## Mo3W2 [I4/mmm, No. 139]
r2SCAN meta-GGA results
cell volume V (10 atoms): 157.4 Å³
volume per atom: 15.74 Å³

## Al4CuRu3 [Pmmm, No. 47]
PET-OMat-S (machine-learned potential) results
cell volume V (Z = 1): 107.8 Å³